First-principles data

Lu₂Ni₂In (space group Cmmm, #65); r2SCAN; unit cell volume (10 atoms) 190.4 Å³; volume per atom 19.04 Å³
In₂GeSe (space group I4̄2d, #122); r²SCANh; unit-cell volume 469.8 Å³; number of formula units Z 4
NbAu (space group Pnma, #62); r2SCAN; conventional cell volume 283.5 Å³; number of formula units Z 8; volume per atom 17.72 Å³
CSi₃ (space group P2₁/m, #11); PET-OMat-S (machine-learned potential); unit-cell volume (Z = 4) 242.9 Å³
SnGe2SiO8 (space group Imm2); rigid-ion Morse (force field); cell volume 234.5 Å³; number of formula units Z 2; volume per atom 9.771 Å³
CaLa₂Pt₉ (space group R3̄m, #166); r2SCAN; unit cell volume (hexagonal axes) 688.3 Å³; number of atoms in the cell 36
KMg₁₆Zn₁₅Te₃₁Br (space group Cm, #8); HSEsol; unit-cell volume (Z = 2) 3972 Å³
ZrSi3 (space group Cmcm); r2SCAN; cell volume (Z = 4) 287.5 Å³
C15 LaPt2 (space group Fd-3m); SevenNet-0 (machine-learned potential); cell volume V (Z = 8) 486.2 Å³; volume per atom 20.26 Å³
Si3H (space group P-3m1); rev-vdW-DF2; unit cell volume 144.8 Å³; number of formula units Z 2; volume per atom 18.10 Å³
ScHfNO₂ (space group I2₁2₁2₁, #24); r2SCAN; volume of the unit cell 243.8 Å³; number of atoms in the cell 20; volume per atom 12.19 Å³
Sr₂TiIrO₆ (space group P4/mbm, #127); MACE-MPA-0 (machine-learned potential); volume of the conventional unit cell 249.0 Å³; number of atoms in the cell 20
Sr₂MnMgO₂Se₂ (space group Cm, #8); PET-OMat-S (machine-learned potential); volume of the unit cell (16 atoms) 358.4 Å³; volume per atom 22.40 Å³
Mo₁₀B₄AsP (space group I422, #97); PBEsol; unit cell volume (32 atoms) 396.5 Å³
SnCSi₂O₈ (space group C2, #5); PBE; cell volume (Z = 2) 306.0 Å³
UFe₄Al₈ (space group I4/mmm, #139); MACE-MPA-0 (machine-learned potential); cell volume V 380.3 Å³; number of atoms in the cell 26